Calculations on rhombohedral SrZnAsI (R-3m, No. 166) (on the lattice of CaZnAsI) with PET-OMat-S+D3(BJ) (machine-learned potential) yield a wavenumber of the lowest-lying optical phonon at the Brillouin zone centre (negative if imaginary) of 29.50 cm-1.
Calculations on rhombohedral MgHgZn3S5 (R3m, No. 160) with HSE06 yield a wavenumber of the lowest-lying optical phonon at the Brillouin zone centre (negative if imaginary) of 30.28 cm-1.
With LDA, we obtain for orthorhombic YSeI (Pmmn, No. 59) (-3% biaxial strain in the (001) plane, other dimensions held) a wavenumber of the lowest-lying optical phonon at the Brillouin zone centre (negative if imaginary) of 36.15 cm-1.
Calculations on cubic perovskite CsYbCl3 with HSE06 yield a wavenumber of the lowest-lying optical phonon at the Brillouin zone centre (negative if imaginary) of 34.28 cm-1.
Calculations on orthorhombic InGa2NAs2 (Imm2, No. 44) (+2.25% shear strain between [100] and [001]) with PBEsol yield a wavenumber of the lowest-lying optical phonon at the Brillouin zone centre (negative if imaginary) of 54.40 cm-1.
With r2SCAN, we obtain for PbN3Cl (P21/m) a wavenumber of the lowest-lying optical phonon at the Brillouin zone centre (negative if imaginary) of 27.69 cm-1, a ⟨ε∞⟩ of 4.858 and a static refractive index n(0) averaged over directions of 2.204.
Calculations on tetragonal BaAgN2 (P4/mmm, No. 123) with WC yield a wavenumber of the lowest-lying optical phonon at the Brillouin zone centre (negative if imaginary) of -159.3 cm-1.
Calculations on tetragonal Sc2FeGe4Sn2 (I4/mmm, No. 139) with PBEsol yield a wavenumber of the lowest-lying optical phonon at the Brillouin zone centre (negative if imaginary) of 30.70 cm-1.
With HSE06, we obtain for rhombohedral MgHgO2 (R-3m, No. 166) a wavenumber of the lowest-lying optical phonon at the Brillouin zone centre (negative if imaginary) of 137.3 cm-1.
Calculations on tetragonal Ba3Lu2O6 (I4/mmm, No. 139) with r2SCAN+D3(BJ)-ATM yield a wavenumber of the lowest-lying optical phonon at the Brillouin zone centre (negative if imaginary) of 54.57 cm-1, a ⟨ε∞⟩ of 3.936, a static refractive index n(0) averaged over directions of 1.984 and a birefringence n∥ − n⊥ relative to the optic axis of 0.060.
With r2SCAN, we obtain for orthorhombic Ti5Al (Cmmm, No. 65) a wavenumber of the lowest-lying optical phonon at the Brillouin zone centre (negative if imaginary) of 174.7 cm-1.
Calculations on tetragonal VPt (P4/mmm, No. 123) (+1% uniaxial strain along [001]) with PET-OMat-S (machine-learned potential) yield a wavenumber of the lowest-lying optical phonon at the Brillouin zone centre (negative if imaginary) of 163.4 cm-1.
With PET-MAD-S 1.6 (machine-learned potential), we obtain for trigonal LiCaZnF6 (P312, No. 149) a wavenumber of the lowest-lying optical phonon at the Brillouin zone centre (negative if imaginary) of 145.2 cm-1.
With r2SCAN, we obtain for In2BiSbSe4 (P2/m) a wavenumber of the lowest-lying optical phonon at the Brillouin zone centre (negative if imaginary) of -45.78 cm-1.
With r2SCAN, we obtain for monoclinic KNa2TlBrCl3 (Pm, No. 6) (+3% biaxial strain in the (001) plane, other dimensions held) a wavenumber of the lowest-lying optical phonon at the Brillouin zone centre (negative if imaginary) of 44.42 cm-1.
With BEEF-vdW, we obtain for rhombohedral H3SBr (R3m, No. 160) (-1.5% uniaxial strain along [1-100]) (remark: doubtful: it relaxed to a cell whose proportions differ from the given one's by over 8%) a wavenumber of the lowest-lying optical phonon at the Brillouin zone centre (negative if imaginary) of 96.24 cm-1.
With PBEsol, we obtain for cubic IrAgCuAl (F-43m, No. 216) a wavenumber of the lowest-lying optical phonon at the Brillouin zone centre (negative if imaginary) of 132.9 cm-1.
Calculations on Sr6STeSe4 (C2/m) with PBEsol yield a wavenumber of the lowest-lying optical phonon at the Brillouin zone centre (negative if imaginary) of 78.44 cm-1, a ⟨ε∞⟩ of 5.478 and a static refractive index n(0) averaged over directions of 2.341.
With rVV10, we obtain for monoclinic InSbSeTe2 (C2/m, No. 12) (+3% uniaxial strain along [010], other dimensions held) a wavenumber of the lowest-lying optical phonon at the Brillouin zone centre (negative if imaginary) of 35.24 cm-1.
Calculations on monoclinic Mg2Sc2MoWO8 (C2/m, No. 12) (-1.5% uniaxial strain along [010]) with PBEsol (remark: not the ground state) yield a wavenumber of the lowest-lying optical phonon at the Brillouin zone centre (negative if imaginary) of -369.2 cm-1.
Calculations on a 2D sheet of TiSSe with LDA yield a wavenumber of the lowest-lying optical phonon at the Brillouin zone centre (negative if imaginary) of 143.4 cm-1.
With r2SCAN, we obtain for LaCu2Au (P4/mmm) (on the lattice of LaPd2Au) a wavenumber of the lowest-lying optical phonon at the Brillouin zone centre (negative if imaginary) of -94.90 cm-1.
Calculations on tetragonal HfLiNi (I4mm, No. 107) with PBEsol yield a wavenumber of the lowest-lying optical phonon at the Brillouin zone centre (negative if imaginary) of 157.0 cm-1.
Calculations on triclinic BaB2ZrS3O3 (P1, No. 1) with PBE0-1/3 yield a wavenumber of the lowest-lying optical phonon at the Brillouin zone centre (negative if imaginary) of 79.42 cm-1.